First-principles data

Formula & Symmetry & Method & Result \\
\hline
SrAu3In4 & P4/mmm & r2SCAN & average Bader charge of Sr 1.47 e; average Bader charge of Au -1.10 e; average Bader charge of In 0.46 e \\
triclinic RbCuInBr6 & P1 & r²SCAN+U+rVV10 & average Bader charge of Rb 0.86 e; average Bader charge of Cu 0.82 e; average Bader charge of In 1.53 e; average Bader charge of Br -0.54 e \\
hexagonal Sc3IrGa2Al3 & P-62m & r2SCAN & average Bader charge of Sc 1.54 e; average Bader charge of Ir -4.33 e; average Bader charge of Ga -2.30 e; average Bader charge of Al 1.44 e \\
orthorhombic Ta2Ru3Ga & Cmmm & r2SCAN & average Bader charge of Ta 1.31 e; average Bader charge of Ru -1.00 e; average Bader charge of Ga 0.36 e \\
orthorhombic Y2Co3Ga5 & Ibam & r2SCAN & average Bader charge of Y 1.67 e; average Bader charge of Co -0.57 e; average Bader charge of Ga -0.32 e \\
monoclinic Ag3SeF & P21/c & r2SCAN & average Bader charge of Ag 0.41 e; average Bader charge of Se -0.48 e; average Bader charge of F -0.75 e \\
orthorhombic Hf2Rh5Ge & Pbam & r2SCAN & average Bader charge of Hf 1.78 e; average Bader charge of Rh -0.75 e; average Bader charge of Ge 0.16 e \\
CsAcMgS3 & P21/m & r²SCAN+rVV10 & average Bader charge of Cs 0.82 e; average Bader charge of Mg 1.66 e; average Bader charge of Ac 2.07 e; average Bader charge of S -1.52 e \\
orthorhombic BaEuMnS3 & Cmcm & r²SCAN+rVV10 & average Bader charge of Ba 1.49 e; average Bader charge of Eu 1.53 e; average Bader charge of Mn 1.05 e; average Bader charge of S -1.35 e \\
hexagonal Zr3GaC2 & P63/mmc & r2SCAN & average Bader charge of Zr 1.78 e; average Bader charge of Ga -1.10 e; average Bader charge of C -2.12 e \\
rhombohedral ordered Cd0.5Zn0.5S & R3m & r2SCAN & average Bader charge of Cd 0.92 e; average Bader charge of Zn 0.98 e; average Bader charge of S -0.95 e \\
Gd10Si8O3 & P6/mmm & r2SCAN & average Bader charge of Gd 1.53 e; average Bader charge of Si -1.38 e; average Bader charge of O -1.42 e \\
CrFe2Zn & Cmmm & r2SCAN & average Bader charge of Cr 0.26 e; average Bader charge of Fe -0.08 e; average Bader charge of Zn -0.09 e \\
TlH3F4 & R-3c & r2SCAN & average Bader charge of Tl 0.93 e; average Bader charge of H 0.75 e; average Bader charge of F -0.79 e \\
triclinic C22H28N4O6 & P-1 & r²SCAN+rVV10 & average Bader charge of C 0.42 e; average Bader charge of H 0.13 e; average Bader charge of O -1.25 e; average Bader charge of N -1.32 e \\
tetragonal LiGaSnSe4 & I-4 & r²SCAN+rVV10 & average Bader charge of Li 0.88 e; average Bader charge of Ga 1.07 e; average Bader charge of Sn 1.28 e; average Bader charge of Se -0.81 e \\